{"compound": "BaCaMgSbAs", "space_group": "Cmc2_1", "method": "r2SCAN+rVV10", "cell volume (20 atoms) [Å³]": 609.2, "volume per atom [Å³]": 30.46}
{"compound": "GaVO4", "space_group": "Cmmm", "method": "MACE-MPA-0 (machine-learned potential)", "unit cell volume [Å³]": 123.8, "number of atoms in the cell": 12, "volume per atom [Å³]": 10.32}